DFT results

r2SCAN+rVV10 with HSE06 band edges gives Sb on the Se site in triclinic TeSe (space group P1, #1) (site 1a at 0.73 0.77 0.84, in the growth that favours it most) (remark: further charges may be stable) a formation energy with Fermi level at valence band top (charge 0) of 1.14 eV and a formation energy with Fermi level at valence band top (charge -1) of 1.14 eV.
r2SCAN+rVV10 predicts that monoclinic RbKSb2S4 (space group C2, #5) has a hole mass (at 2° from [10−1]) of 0.73 m_e, a hole mass (along b) of 1.1 m_e and a hole mass (at 20° from [101]) of 2.6 m_e.
r2SCAN+rVV10 gives monoclinic C3S2Cl4 (space group P2_1/c, #14) an electron mass (at 16° from [101]) of 1.6 m_e, an electron mass (at 5° from [10−1]) of 3.5 m_e and an electron mass (along b) of 16 m_e.
r2SCAN+rVV10 gives ZrS3 monolayer on a ZrN(100) electrode (remark: the sheet didn't stay whole) a unrelaxed work of separation of 3.046 J/m², a spacing of 2.637 Å, a work function of the contact of 2.223 eV and a change of vacuum level on adding the sheet of 2.782 eV.
DFT (r2SCAN) gives tetragonal trititanium aluminide (space group I4/mmm, #139) a net moment of 0.0 μB per atom.
hybrid DFT (HSE06) gives orthorhombic Mg2ZnSb2 (space group Ibam, #72) a calculated band gap of 0.0 eV.
DFT (r2SCAN) predicts that hexagonal Zr3AuC2 (space group P6_3/mmc, #194) (remark: metallic, and in good metals electrons carry most of the heat) has a longitudinal sound speed of 5.49 km/s, a transverse sound speed of 2.88 km/s, a mean sound speed of 3.22 km/s, a Debye temperature of 382 K and a minimum lattice thermal conductivity of 1.0 W/(m K).
PET-MAD-S 1.6 (machine-learned potential) predicts that hexagonal Mg3Pt2AuGa3 (space group P-62m, #189) (remark: doubtful: it relaxed to a cell whose proportions differ from the given one's by over 8%) has a lowest optical phonon at the zone centre (negative if imaginary) of 50.94 cm⁻¹.
r2SCAN+rVV10 predicts that the hexagonal AgAlO2(10-10)/rhombohedral RbSmS2(10-14) interface has a work of separation of 0.82 J/m², a shortest distance across of 2.31 Å and an interface dipole of 0.79 eV.
hybrid DFT (HSE06) gives monoclinic Ca2Te2O7 (space group Cm, #8) a calculated least direct gap of 4.61 eV, a calculated band gap with spin-orbit coupling of 4.36 eV and a calculated least direct gap with spin-orbit coupling of 4.61 eV.
r2SCAN+rVV10 gives orthorhombic Cs2Pd3ThS6 (space group Fmmm, #69) a band centre from the valence band top (filled shells, Th 5f) of -1.48 eV, an electrons per atom (filled shells, S 3p) of 4.6 and a band centre from the valence band top (filled shells, S 3p) of -2.41 eV.
r2SCAN+rVV10 predicts that Pna21 ZnSiN2(100) on I41/amd GdVO4(110) has a work of separation of 1.24 J/m², a shortest distance across of 1.62 Å and an interface dipole of -0.748 eV.
DFT (r2SCAN) gives rhombohedral Cu4SnP10 (space group R3m, #160) (at 300 K) a lattice thermal conductivity within one 100 nm grain (a) of 1.8 W/(m K), a lattice thermal conductivity within one 100 nm grain (b) of 1.8 W/(m K) and a lattice thermal conductivity within one 100 nm grain (c) of 2.2 W/(m K).
WC gives Pb2TiHfO6 (space group P4mm) a mean electron mass of 0.82 electron masses.
DFT (r2SCAN) predicts that monoclinic bismuth antimonate (space group P2_1/c, #14) has an electron mass (along [101]) of 0.37 m_e, an electron mass (along b) of 0.38 m_e and an electron mass (along [10−1]) of 0.46 m_e.
DFT (r2SCAN) predicts that the (031) surface plane of orthorhombic NbNiAl (space group Imma, #74) has a surface energy of 2.6 J/m².
DFT (r2SCAN) predicts that monoclinic Mg2Pb5S5Se2 (space group Cm, #8) (-2% uniaxial strain along [010]) has a longest distance from Se to its first shell of neighbours of 3.247 Å and a mean transverse strain of 0.596 %.
DFT (r2SCAN) predicts that La6CoRu2Au (space group R3) has a states at Fermi level with spin-orbit coupling of 0.55 per eV per atom.
DFT (r2SCAN) predicts that the (100) surface plane of orthorhombic gadolinium nickelate (space group Pnma, #62) (top layer 2 O, then Gd) has a surface energy of 1.4 J/m².
phonons at Γ and the response to a field (r2SCAN+rVV10) gives tetragonal HgZnTe2 (space group I-42d, #122) a static permittivity, as AMSET was given it of 15.7 and a polar phonon's effective energy of 14 meV.
HSE06 + SOC predicts that valence-band holes in cubic cesium strontium trifluoride (space group Pm-3m, #221) has a Seebeck coefficient at 900 K (doping 1e+18 per cm³) of 929 μV/K, a Seebeck coefficient at 900 K (doping 1e+19 per cm³) of 731 μV/K, a Seebeck coefficient at 900 K (doping 1e+20 per cm³) of 532 μV/K and a Seebeck coefficient at 900 K (doping 1e+21 per cm³) of 334 μV/K.
HSE06 + SOC predicts that valence-band holes in trirutile magnesium bismuthate has a Seebeck coefficient at 600 K (doping 1e+18 per cm³) of 651 μV/K, a Seebeck coefficient at 600 K (doping 1e+19 per cm³) of 453 μV/K, a Seebeck coefficient at 600 K (doping 1e+20 per cm³) of 260 μV/K and a Seebeck coefficient at 600 K (doping 1e+21 per cm³) of 104 μV/K.
EAM (force field) gives B2 WMo (space group Pm-3m) (remark: without LO-TO splitting) a top optical phonon of 196 cm⁻¹.
DFT (r2SCAN) gives tetragonal Ca2Rh5ZnB2 (space group P4/mbm, #127) a resistivity times mean free path along worst axis of 29.2 ×10⁻¹⁶ Ω m².
DFT (r2SCAN) gives tetragonal Mg2HfV (space group I4/mmm, #139) a density of 5.73 g/cm³, an energy above competing phases of 89 meV/atom, a cohesive energy of 3.53 eV/atom and a states at Fermi level of 0.20 per eV per atom.
DFT (r2SCAN) gives orthorhombic CsSrHgF6 (space group Imma, #74) a volume of 20 Å³ per atom.
r2SCAN+rVV10 predicts that amorphous Se-Sb-Sn (17 at.% Sb and 5 at.% Sn, balance Se) (remark: a learned potential made the glass; this method failed its lab check; its conductivities tend to be low) has a Allen-Feldman thermal conductivity at 300 K of 0.139 W/(m K) and a thermal diffusivity at 300 K of 0.107 mm²/s.
r2SCAN+rVV10 with HSE06 band edges gives a monoclinic Ca3WO6(001)/trigonal MgBe2N2(10-11) stack a valence offset (film less substrate) of -2.04 eV and a conduction offset (film less substrate) of -2.85 eV.
AM05 gives tetragonal UCo5Si3 (space group P4/mmm, #123) (+1.5% biaxial strain in the (001) plane) a calculated band gap of 0.0 eV.
GW (G0W0 from r2SCAN) predicts that orthorhombic PtSeO4 (space group Cmcm, #63) (on the lattice of NiSeO4) has a calculated band gap of 1.6 eV.
DFT (r2SCAN) gives the (101) surface plane of tetragonal BaPt2S3 (space group P4_12_12, #92) (top layer half a layer of Pt, then Ba) a surface energy of 1.0 J/m².
r2SCAN+U gives monoclinic CoVO4 (space group C2/m, #12) a rms displacement along one axis at 0 K (Co) of 0.032 Å, a rms displacement along one axis at 0 K (V) of 0.035 Å and a rms displacement along one axis at 0 K (O) of 0.053 Å.